[PET-OMAD-S (machine-learned potential)] Ca6S5Se [C2/m]: cell volume V (24 atoms) = 547.2 Å³
[vdW-DF-cx] CuGaBr4 [C2/m]: cell volume V (Z = 2) = 297.4 Å³, volume per atom = 24.78 Å³
[r2SCAN] Ga2In3P3Sb2 [R3m]: cell volume V (hexagonal axes) = 810.6 Å³, number of atoms in the cell = 30
[r2SCAN] Cu3Ho2PtSi4 [P-4m2]: cell volume V (10 atoms) = 157.8 Å³
[SevenNet-l3i5 (machine-learned potential)] rock-salt BaO [Fm-3m]: cell volume V = 176.7 Å³, number of atoms in the cell = 8
[SevenNet-l3i5 (machine-learned potential)] HfO6Sr2Zr [Pmna]: cell volume V = 283.0 Å³, number of formula units Z = 2
[LDA] ClINiO8 [R3]: cell volume V (hexagonal axes, Z = 3) = 424.5 Å³
[r2SCAN] MnSiZr [P-62m]: cell volume V (9 atoms) = 146.7 Å³, volume per atom = 16.30 Å³
[PET-OMAD-S (machine-learned potential)] Au2Pd7 [C2/m]: cell volume V = 271.0 Å³, number of atoms in the cell = 18
[r2SCAN] CrIr2Ru3 [Amm2]: cell volume V = 161.4 Å³, number of atoms in the cell = 12, volume per atom = 13.45 Å³
[WC] Na2MgZnB2N4 [C222]: cell volume V = 293.3 Å³, number of atoms in the cell = 20
[MACE-MPA-0 (machine-learned potential)] L12 lanthanum tristannide: cell volume V (4 atoms) = 110.6 Å³